Task: estimate the r2SCAN+rVV10 and r2SCAN result for ordered Mg0.2Cd0.8S in R3m.
Answer: electron Fröhlich coupling constant 0.605, electron polaron stabilization energy 24 meV, electron polaron mass 0.20 m₀, dimensionless Fröhlich hole–phonon coupling constant 1.55 and hole polaron binding energy 62 meV

Q: What does r2SCAN meta-GGA give for RbY3F10 in Fm-3m?
A: The electron Fröhlich coupling constant is 5.53, the dimensionless Fröhlich hole–phonon coupling constant is 14.9 and the average longitudinal optical (LO) phonon energy is 52 meV.

Task: estimate the r2SCAN meta-GGA result for CdGeAsP in I212121.
Answer: electron Fröhlich coupling constant 0.068, electron polaron stabilization energy 2.2 meV, electron polaron mass 0.059 m₀, dimensionless Fröhlich hole–phonon coupling constant 0.132, hole polaron binding energy 4.2 meV and average longitudinal optical (LO) phonon energy 32 meV

Q: What does r2SCAN+rVV10 and r2SCAN give for CsTmCdTe3 in Cmcm?
A: The electron Fröhlich coupling constant is 1.76, the electron polaron stabilization energy is 28 meV, the electron polaron mass is 0.70 m₀, the dimensionless Fröhlich hole–phonon coupling constant is 1.68, the hole polaron binding energy is 27 meV and the m_pol (holes) is 0.61 m₀.